* rhombohedral ordered CdTe0.25Se0.75 (No. 160), selenium-site vacancy, site 3a at 0 0 0.56: DD-RSH-CAM (remark: further charges may be stable) transition level ε(+2/0) measured from the VBM 0.92 eV, transition level ε(+2/0) measured down from the CBM 0.39 eV
* tetragonal Ni2Pt6Al (No. 136): DFT-r2SCAN average atomic basin volume of nickel from Bader analysis 10.0 Å^3, average atomic basin volume of platinum from Bader analysis 17.0 Å^3, average atomic basin volume of aluminum from Bader analysis 4.4 Å^3
* tetragonal ZrNbN (No. 129): DFT-PBEsol E_form -1.2 eV per atom
* C13H9FN4O4 (P-1): DFT-r2SCAN r2SCAN E_g w/o SOC 1.71 eV
* tetragonal Ta4Nb4Tc (No. 139): DFT-r2SCAN resistivity × MFP, worst axis 10.2 ×10⁻¹⁶ Ω m²
* Co2PdNi (P-6m2): vdW-DF2 mean density of states in a window of roughly ±0.2 eV centred on E_F 0.998 states/eV per atom, ⟨v_F⟩ 3.180 10⁵ m/s, DOS spin polarization near E_F -70.32 %, maximum local spin moment 1.736 μ_B
* tetragonal Fr4BiSbCl12 (No. 123): r2SCAN+rVV10 E_form -1.7 eV per atom
* I4/mcm Zr2Ni(101) on P212121 As2O5(101): r2SCAN+rVV10 with HSE06 band edges (remark: this method failed a lab check: a barrier's change between two metals on one substrate) Φ_Bn 0.227 eV, Φ_Bp 3.56 eV
* trigonal SrMg2As2(10-11)/cubic ZrO2(110) stack: r2SCAN+rVV10 work of separation per unit area 1.21 J/m2, shortest interfacial contact distance 1.91 Å, interface dipole Δ 0.493 eV
* monoclinic LiUBr5 (No. 15): r2SCAN+U shifted to the HSE06 gap energy at which direct absorption first reaches 1 per micrometre 3.54 eV, computed onset–gap separation (E_onset − E_gap) 0.48 eV, energy at which direct absorption first reaches 10 per micrometre 4.16 eV, direct optical absorption coefficient α at λ = 589 nm 0.00 per μm, ideal PCE at 0.5 μm absorber thickness (direct transitions only) 1.5 %
* monoclinic Ge2OF4 (No. 9), neutral fluorine-site vacancy (site 1 of 4), 28-atom cell: r2SCANh computed width of the largest electronic gap close to E_F 2.498 eV, computed electronic gap between occupied and empty levels 2.369 eV, net spin magnetic moment per cell 1 μ_B
* KErO2 (R-3m), (0001) surface: DFT-r2SCAN surface energy 0.8 J/m2